Simulation summary

| compound | space group | system | method | remark | result |
|---|---|---|---|---|---|
| V3Mo2Rh | P4/mmm | - | rSCAN | - | density of states within about 0.2 eV of the Fermi energy 0.764 states/eV per atom |
| Ca2Au15Sb2 | R-3m | - | r²SCAN | - | DOS(E_F) (with SOC) 0.30 per eV per atom |
| In4AlAs2Sb3(100) surface | Imm2 | film 4.4 angstroms in thickness | HSE | - | E_vac − E_CBM 3.54 eV |
| Ag2CdZn3Ga2S8 | P1 | Nd replacing Cd (Nd_Cd) | r2SCAN with HSE06 band edges | 4f levels left out | (+/0) CTL above the VBM 2.63 eV; (+/0) CTL below the CBM 0.04 eV |
| YNi(SO4)(OH)3 | Pnma | - | HSE | - | high-frequency dielectric constant 2.87; refractive index (RI) 1.69; linear birefringence 0.017; sub-bandgap reflectance 0.066; electronic polarizability 11.9 Å³ per formula unit |
| C5H4CuNS | C2/c | - | r2SCAN+rVV10 | - | energy above hull (E_hull) 215 meV atom⁻¹; cohesion energy 4.98 eV/atom; density ρ 2.10 g/cm³ |
| La3Rh2Pd2Ge4 | Immm | - | r²SCAN | - | Drude plasma frequency 2.76 eV; root-mean-square Fermi velocity 3.18 ×10⁵ m/s; interconnect figure of merit ρλ 22.8 ×10⁻¹⁶ Ω m²; lowest Drude plasma frequency 2.38 eV; plasma frequency along the direction where it is highest 3.34 eV; ρλ product along the best axis 14.7 ×10⁻¹⁶ Ω m² |
| MgNi3Si2 | P6/mmm | - | r²SCAN | - | incompressibility 159 GPa |
| 2Ha-TaSe2 | - | under uniaxial strain of -0.8% in the [1-100] direction | r2SCAN+D3(BJ) | - | density of states within about 0.2 eV of the Fermi energy 0.778 states/eV per atom; total energy per atom referenced to zero strain 0.639 meV atom⁻¹; uniaxial normal stress (compression negative) -1.180 GPa |
| KCaFeCl5 | C2/c | - | r2SCAN+U+rVV10 shifted to the HSE06 gap | - | static refractive index n(0) 1.65; high-frequency dielectric constant 2.72; real part of the complex refractive index at 589 nm 1.67; Δn(λ → ∞) 0.015; birefringence value (Δn) at λ = 589 nm 0.015; Abbe no. 39 |
| cubic double perovskite Ba2ZnUO6 | - | - | HSEsol | - | heat of formation -2.97 eV/atom |
| BaSi7N10 | Pc | - | r2SCAN shifted to the HSE06 gap | - | static refractive index n(0) 1.97; high-frequency dielectric constant 3.89; real part of the complex refractive index at 589 nm 2.00; Δn(λ → ∞) 0.015; birefringence value (Δn) at λ = 589 nm 0.016; Abbe no. 45 |
| LiTiF5 | C2/c | Li monovacancy (V_Li), in the growth regime where the defect forms most readily | r2SCAN with HSE06 band edges | further charges may be stable | ΔE_f(q = +1) with the Fermi energy at the VBM 0.67 eV; ΔE_f(q = 0) with the Fermi energy at the VBM 2.24 eV; ΔE_f(q = -1) with the Fermi energy at the VBM 3.67 eV |
| Mn3O4F2 | P2_1/c | - | r2SCAN+U | - | heat of formation -2.18 eV/atom |
| ScBrI2 | C2/m | - | DFT-LDA | doubtful | m_h* (harmonic average over directions) 0.616 m_0 |
| HfOS | P2_13 | - | HSE06 with spin-orbit coupling where it matters, at 300 K | - | electron density-of-states effective mass (HSE06) 2.75 m_0 |
| Ca2GaGeP(100) surface | P2_1/m | CaP-terminated, with Ca beneath | r2SCAN+rVV10 | - | workfunction 3.31 eV |
| YPSe3S | P-1 | N on Se's site, site 2i at 0.12 0.53 0.77, in the growth that favours it most | r2SCAN+rVV10 with HSE06 band edges | - | ΔE_f(q = +1) with the Fermi energy at the VBM 1.45 eV; ΔE_f(q = 0) with the Fermi energy at the VBM 1.64 eV; ΔE_f(q = -1) with the Fermi energy at the VBM 2.44 eV |
| Ba2PtH6 | Cmce | - | r²SCAN | - | phonon free energy at 50 K 125 meV atom⁻¹; phonon free energy at 100 K 122 meV atom⁻¹; phonon free energy at 200 K 110 meV atom⁻¹; phonon free energy at 298 K 93 meV atom⁻¹; phonon free energy at 600 K 14 meV atom⁻¹; phonon free energy at 1000 K -137 meV atom⁻¹ |
| Ca2Rh4Sn3Ge | P-4m2 | - | r²SCAN | - | modulus of rigidity 24.0 GPa; E 67.1 GPa; Poisson coefficient 0.40; density ρ 7.44 g/cm³; bulk modulus 109 GPa; universal elastic anisotropy index 0.28 |
| Ti2AuB2 | Cmmm | - | r²SCAN | - | second-order elastic constant C11 436 GPa; second-order elastic constant C12 113 GPa; second-order elastic constant C13 112 GPa; second-order elastic constant C22 285 GPa; second-order elastic constant C23 174 GPa; second-order elastic constant C33 318 GPa |
| ordered ZnTe0.5Se0.5 | Cm | - | r2SCAN+rVV10 | - | phonon cutoff frequency 236 1/cm; maximum ω_LO(Γ) 236 1/cm; first moment of the normalized phonon density of states 141 1/cm; Debye temperature from the mean lattice vibrational frequency 271 K; largest gap in the vibrational density of states (VDOS) 0 1/cm; ZPE 26.3 meV atom⁻¹ |
| VNiPt2 | I4/mmm | - | r²SCAN | - | Ni–Pt nearest-neighbor distance 2.66 angstrom; V–Pt nearest-neighbor distance 2.66 angstrom |
| Y5Zn2Te2 | Cmce | - | r2SCAN+rVV10 | - | Zn–Zn nearest-neighbor distance 2.77 angstrom; Y–Zn nearest-neighbor distance 3.00 angstrom; Y–Te nearest-neighbor distance 3.16 angstrom |
| A15 V3Sb(100) surface | - | - | r²SCAN | - | workfunction 3.86 eV |
| La3MgGa2 | P-3m1 | - | r²SCAN | - | electron occupation of the 4p subshell per gallium atom 2.1; occupied Ga 4p band centre relative to E_F -1.30 eV |
| a-Fe62Co26Zr12 (at.%) | - | - | r²SCAN | a learned potential made the glass; some cells are partly ordered | harmonic heat capacity at 100 K 0.235 kJ/(kg K); harmonic heat capacity at 150 K 0.311 kJ/(kg K); harmonic heat capacity at 200 K 0.348 kJ/(kg K); harmonic heat capacity at 250 K 0.368 kJ/(kg K); harmonic heat capacity at room temperature 0.380 kJ/(kg K); harmonic heat capacity at 400 K 0.393 kJ/(kg K) |
| NbH2 deposited on GaN (10-10) | - | - | r²SCAN | - | γ_int 1.44 J/m^2 |
| Sc2NiAu | Fm-3m | - | r²SCAN | - | absorption cross section per particle volume (C_abs/V) for a small sphere immersed in water, 400 to 700 nm 23 μm²/μm³; absorption cross section per particle volume (C_abs/V) for a small sphere immersed in water, 700 to 1350 nm 11 μm²/μm³ |
| CsCo2P2 | I4/mmm | - | r²SCAN | - | interband contribution to ε_2 at 0.5 eV 9.2; interband contribution to ε_2 at 0.75 eV 7.6; interband contribution to ε_2 at 1 eV 7.6; interband contribution to ε_2 at 1.25 eV 6.3; interband contribution to ε_2 at 1.5 eV 8.2; interband contribution to ε_2 at 2 eV 18 |
| perovskite CuSeO3 | Pnma | at 600 K | r²SCAN | - | phonon frequency at which cumulative κ_lat reaches 50% of the total 60 1/cm; phonon frequency at which cumulative κ_lat reaches 90% of the total 178 1/cm |
| Ti3ON | Imm2 | spin-orbit: if heavy | r²SCAN | - | r2SCAN square-wire resistivity ρ (w = 8 nm, T = 300 K, any SOC correction included) 33.8 micro-ohm cm |